First-principles data

Zn3Mn9O16 (space group P-4m2, no. 115) by r2SCAN+U (remark: the magnetic order is undecided) -> net magnetic moment 5.00 μB/formula unit
Zr2Mn2InGa (space group Cmcm) by r²SCAN -> total magnetic moment per formula unit 0.00 μB
SrTcF6 (space group R-3m, no. 166) by r²SCAN -> net moment per formula unit 3.00 μB
Rb5RhSO2 (space group P4/mmm, no. 123) by DD-r2SCANH (remark: another spin order may be lower) -> magnetic moment 2.00 μB per formula unit
IrN3F3 (space group P212121, no. 19) by r2SCAN+rVV10 -> total spin moment 0.00 μB/formula unit
Cs2SrMnI2Br4 (space group I4/mmm) by GGA-PBEsol (remark: another spin order may be lower) -> net magnetic moment per formula unit 5.0 μB
Ba4LaO5 (space group I4, no. 79) by r²SCAN -> magnetic moment per formula unit 0.00 μB
ThMg2Si2 (space group P4/mmm, no. 123) by r²SCAN -> net magnetic moment 0.00 μB/formula unit
Na2Ba2In (space group P4/mbm, no. 127) by r²SCAN -> magnetic moment 0.00 μB/formula unit
Cu2SnSiO6 (space group Pmm2, no. 25) by HISS (remark: not the ground state) -> magnetic moment per formula unit 2.0 μB
Ni2Al6O11 (space group P-1, no. 2) by r2SCAN+U -> magnetic moment 0.00 μB per formula unit
ZrVSe4 (space group P2/m, no. 10) by SCAN -> total spin moment per formula unit 1.12 μB
orthorhombic perovskite SmRhO3 by GGA-PBE (remark: 4f moments left out) -> total magnetic moment 0.00 μB per formula unit
Sr2WCrO6 (space group P4/mmm, no. 123) by GGA-PBE (remark: another spin order may be lower) -> net moment 2.38 μB per formula unit
VAu3 (space group P63/mmc, no. 194) by GGA-PBEsol (remark: not the ground state) -> total magnetic moment 2.52 μB/formula unit
Ba2Pt3 (space group Cmce, no. 64) by r²SCAN -> net moment per formula unit 0.00 μB
Ca2Pb2YInTe6 (space group C2/m, no. 12) by r²SCAN -> magnetic moment 0.00 μB per formula unit
LaNi2Rh2Si (space group Cmmm, no. 65) by r²SCAN -> magnetic moment per formula unit 0.00 μB
GeI3Br4 (space group Amm2, no. 38) by r2SCAN+rVV10 -> total spin moment per formula unit 0.00 μB
Co5AgCu (space group I4mm, no. 107) by GGA-PBEsol (remark: another spin order may be lower) -> total magnetic moment per formula unit 8.12 μB
InAlCr2O6 (space group R3, no. 146) by r2SCAN+U -> magnetic moment per formula unit 6.0 μB
Nb2Sb3S4F (space group P-6m2, no. 187) by vdW-DF-cx -> net magnetic moment 0.00 μB/formula unit
Nb2CN (space group R-3m) by r²SCAN -> magnetic moment per formula unit 0.00 μB
Hf3W2Os3 (space group P63/mcm) by GGA-PBE -> magnetic moment per formula unit 0.00 μB